{"compound": "TaZrN2", "space_group": "P-62m", "method": "PET-OMAD-S (machine-learned potential)", "volume of the conventional unit cell (12 atoms) [Å³]": 135.5}
{"compound": "AgSn2Bi3", "space_group": "Cc", "method": "HISS", "volume of the conventional unit cell [Å³]": 880.3, "number of atoms in the cell": 24, "volume per atom [Å³]": 36.68}